DFT results

crystal  space group  functional  remark  result
La3BiCu2O8  P4mm  r²SCAN  -  total spin moment 0.00 μB per formula unit
NiPt5Co2  I4/mmm  OFR2  another spin order may be lower  net magnetic moment 6.41 μB/formula unit
Ga4GeSb2Te  I-42m  r2SCAN+rVV10  -  total spin moment 0.00 μB per formula unit
NbMoSn2  P-1  r²SCAN  -  net moment per formula unit 0.00 μB
BaIr  P4/nmm  GGA-PBE  -  magnetic moment 0.00 μB/formula unit
FePtNi2  P3m1  GGA-PBE  another spin order may be lower  total magnetic moment 4.47 μB/formula unit
Cr2BiBr2I  Pmm2  LDA  doubtful: the k-mesh, or the interpolation on it, may be too coarse; another spin order may be lower  total spin moment 6.62 μB per formula unit
LiSbSe2  R-3m  r²SCAN  -  net magnetic moment 0.00 μB per formula unit
MgVS2  R-3m  r²SCAN  -  magnetic moment per formula unit 0.00 μB
Cs2SnGeCl6  R3m  HSEsol  -  net magnetic moment per f.u. 0.00 μ_B
Ti4Zr2CoRh5  I4/mmm  GGA-PBEsol  another spin order may be lower  magnetic moment per formula unit 0.52 μB
CsRb3Y4Ti6O20  P1  r²SCAN  -  net magnetic moment 0.00 μB/formula unit
Ta2NbS6  C2/m  r2SCAN+rVV10  -  magnetic moment 0.00 μB per formula unit
MnPdSeS3  Cm  rev-vdW-DF2  another spin order may be lower  net moment 2.61 μB/formula unit
Ag2CoBi  Fm-3m  LDA  another spin order may be lower  net magnetic moment 1.07 μB/formula unit
K2LiAlH3F3  R-3m  r2SCAN+rVV10  -  total magnetic moment per formula unit 0.00 μB